DFT results

compound; space group; functional; formation energy from the elements [eV per atom]; measured
Ag6Te; P4/mmm; r²SCAN+rVV10; 0.0; -
AlCu; P3m1; MACE-MPA-0 (machine-learned potential); 0.0; AlCu (C2/m): formation enthalpy -9.8 kcal/mol (298 K)
CuMgPdSn; F-43m; PET-OMAD-S (machine-learned potential); -0.4; -
As4ClLiO6; R-3m; r²SCAN+rVV10; -1.4; -
Sr2FeCuAs2F2; Pccm; r2SCAN meta-GGA; -2.0; -
AgCa2YS4; Cmmm; r2SCAN meta-GGA; -2.0; -
AsMnTi; P-62m; r2SCAN meta-GGA; -0.7; -
BCo5Si2; I4/mcm; r2SCAN meta-GGA; -0.3; -
BeCs2Te2; Ibam; r²SCAN+rVV10; -1.0; -
BrINi; I4/m; r²SCAN+rVV10; -0.5; -
AuCl4Cu; C2/c; optB86b-vdW; -0.5; -
AuBa2O4Sc; P4/mmm; r2SCAN meta-GGA; -2.8; -
LiBiO2; Pmn21; r2SCAN meta-GGA; -1.6; -
AgPt; P63/mmc; r2SCAN meta-GGA; -0.1; -
HfLuNbO6; C2/c; DFT (PBE); -3.1; -
AsLi2PZn2; R3m; DFT (PBE); -0.5; -
Ag2CaTl; Fm-3m; r2SCAN meta-GGA; -0.2; -
NbIO6; P312; r²SCAN+rVV10; -1.2; -
BiLiRh; F-43m; r2SCAN meta-GGA; -0.2; -
In2S5Zn2; P63mc; r²SCAN+rVV10; -0.8; -
NbRu2Zn; Fm-3m; r2SCAN meta-GGA; -0.3; -
uranium monosilicide; Imma; DFT (PBE); -0.4; USi (phase not stated): formation enthalpy -19.2 kcal/mol (298 K)
Ag2IrY3; P-3m1; DFT (PBEsol); -0.5; -
CrKMnTe2; P42/mmc; r²SCAN+rVV10; -0.7; -
IrNiRu2; P3m1; MACE-MPA-0 (machine-learned potential); 0.1; -
cadmium monohydride; Fm-3m; r2SCAN meta-GGA; 0.6; -
Al2Li4Ti; I4/mmm; r2SCAN meta-GGA; -0.2; -
CoNi2Sn; Cmcm; DFT (PBEsol); -0.1; -
Cl5Li2Mn; C2/m; r²SCAN+U+rVV10; -1.6; -
LaYCoAlO6; P21; r²SCAN+U; -3.1; -
F4FrGa; P4/nmm; r2SCAN meta-GGA; -3.0; -
lithium permanganate; Cmcm; r²SCAN+U; -1.3; -